r²SCAN+U gives NiV9O15 in P-1 a first-neighbor distance r(V–O) of 1.89 Å and a first-neighbor distance r(Ni–O) of 2.01 Å.

DFT (r2SCAN) predicts that La2Rh3Cu7 in P2/m has a lanthanum 5d occupation number per atom of 2.2, an E_F-referenced center of mass of the occupied La 5d partial DOS of -2.92 eV, a lanthanum 4f occupation number per atom of 0.2, an E_F-referenced center of mass of the occupied La 4f partial DOS of -2.02 eV, a rhodium 4d occupation number per atom of 8.5 and an E_F-referenced center of mass of the occupied Rh 4d partial DOS of -2.15 eV.